DFT results

formula & symmetry & system & method & remark & result \\
\hline
La$_{3}$Co$_{3}$Sb & P6$_{3}$/m & Bi$_{Sb}$ defect, 1 of 4 replaced & r²SCAN & doubtful: the cells may differ in a second way, such as a distortion that only some of them made, so their differences needn't come from the stated change & cell length a 9.670 Å; c 4.327 Å \\
In$_{2}$Al$_{4}$N$_{5}$As & P3m1 & Cd$_{In}$ defect (site 1 of 2), 1 of 6 replaced & r²SCAN & - & cell length a 3.341 Å; c 17.12 Å; average nearest-neighbor distance at the 4-coordinate dopant site 2.205 Å; change in cell volume per atom -0.257 % \\
SrPdP & P2$_{1}$3 & - & r²SCAN & - & cell length a 6.425 Å \\
VPd$_{3}$ & Pm$\bar{3}$m & - & r²SCAN & - & cell length a 3.880 Å; D$_{calc}$ 10.53 g/cm^3; average distance from each atom to its closest neighbor 2.744 Å; mean nearest-neighbour (NN) distance of palladium for a coordination number of 12 2.744 Å \\